DFT results

r²SCAN, at 300 K with vibrations predicts that rock-salt yttrium monosulphide (Fm3̄m) has a cell volume V of 170.8 Å³ and a number of formula units Z of 4.
r²SCAN predicts that CuO (P63mc) has a unit cell volume (Z = 4) of 89.29 Å³.
r²SCAN gives ScRhSb (F-43m) a cell volume (12 atoms) of 248.3 Å³.
PBEsol predicts that ScAl₃N₄ (Pm3̄m) has a volume of the conventional unit cell of 73.54 Å³, a number of atoms in the cell of 8 and a volume per atom of 9.193 Å³.
r²SCAN+rVV10 predicts that Y₂CuTe (Cmcm) has a unit cell volume (Z = 4) of 404.6 Å³ and a volume per atom of 25.29 Å³.
r²SCAN predicts that C11b HfPd₂ has a cell volume V of 101.0 Å³ and a number of atoms in the cell of 6.
PET-OMat-S (machine-learned potential) gives Nb2TaVGe4Sb4 (I4mm) a unit-cell volume (24 atoms) of 457.3 Å³.
LDA gives breithauptite (nickel monoantimonide) a volume of the unit cell of 66.31 Å³ and a number of atoms in the cell of 4.
MS-B86bl predicts that CsRbCaFI₃ (Imm2) has a unit cell volume of 612.1 Å³, a number of formula units Z of 2 and a volume per atom of 43.72 Å³.
PBE predicts that FeSi-type PtAl has a unit cell volume of 118.5 Å³ and a number of atoms in the cell of 8.
PET-MAD-S 1.6 (machine-learned potential) gives SnPb₂Ge₃ (I4̄m2) a volume of the conventional unit cell of 374.2 Å³, a number of formula units Z of 2 and a volume per atom of 31.18 Å³.
r²SCAN+U predicts that wolframite-type nickel(II) molybdate has a unit cell volume (12 atoms) of 127.6 Å³.
PBEsol gives MgCd2Hg2S5 (R3m) a volume of the conventional unit cell (hexagonal axes) of 738.4 Å³, a number of atoms in the cell of 30 and a volume per atom of 24.61 Å³.
PBEsol gives ZnInPO (Pmc2₁) a unit cell volume (Z = 2) of 140.7 Å³ and a volume per atom of 17.59 Å³.
rigid-ion Morse (force field) predicts that kyanite (Al₂SiO₅) has a cell volume V (32 atoms) of 290.8 Å³ and a volume per atom of 9.087 Å³.
HSE06 predicts that BaSr2NiSi2O8 (P-3m1) has a volume of the unit cell (Z = 1) of 182.7 Å³ and a volume per atom of 13.05 Å³.
CHGNet 0.3.0 (machine-learned potential) gives beta-LiPb (Pm3̄m) a conventional cell volume (Z = 1) of 45.11 Å³.
r²SCAN+D3(BJ) gives Te2As2Se (C2/m) a conventional cell volume (Z = 2) of 265.0 Å³ and a volume per atom of 26.50 Å³.
LDA gives Pd5ZnAs (P4/mmm) a unit cell volume (7 atoms) of 103.1 Å³ and a volume per atom of 14.73 Å³.
r²SCAN gives NiPd (P6̄m2) a cell volume V of 26.21 Å³ and a number of atoms in the cell of 2.
PBEsol predicts that Cr5Al6 (Immm) (remark: not the ground state) has a unit cell volume (22 atoms) of 316.5 Å³.
MACE-MPA-0 (machine-learned potential) gives Li₃AgI₄ (Pc) a cell volume of 553.6 Å³, a number of atoms in the cell of 16 and a volume per atom of 34.60 Å³.
r²SCAN predicts that Nd₂Ni₂Rh (Cmce) has a conventional cell volume (20 atoms) of 381.4 Å³ and a volume per atom of 19.07 Å³.
PBE predicts that SnGeSi10 (Cm) has a cell volume (24 atoms) of 521.6 Å³ and a volume per atom of 21.73 Å³.
PBEsol predicts that HfNi₄AsP (Cmmm) has a unit cell volume of 345.2 Å³ and a number of formula units Z of 4.
LDA predicts that Mg₃ZnSe₄ (Amm2) has a volume of the conventional unit cell of 416.2 Å³ and a number of formula units Z of 2.
PET-OMat-S (machine-learned potential) predicts that ZnLa2VO6 (R-3) has a unit cell volume (hexagonal axes, 30 atoms) of 374.0 Å³.
HSE06 predicts that Ca₃Hg₂AsP₃ (Cm) has a cell volume of 410.3 Å³ and a number of atoms in the cell of 18.
r²SCAN+U gives ZnCoSi₂O₆ (C2/c) a cell volume V of 441.2 Å³, a number of atoms in the cell of 40 and a volume per atom of 11.03 Å³.
r²SCAN+rVV10 predicts that Bi₂TeSe₂ (R3m) has a volume of the unit cell (hexagonal axes, 15 atoms) of 464.4 Å³.
PBEsol gives Hf₄ScGaN₂ (P6̄m2) a cell volume of 129.1 Å³ and a number of formula units Z of 1.
r²SCAN+rVV10 predicts that AuNCO (Cmcm) has a volume of the unit cell of 240.8 Å³, a number of atoms in the cell of 16 and a volume per atom of 15.05 Å³.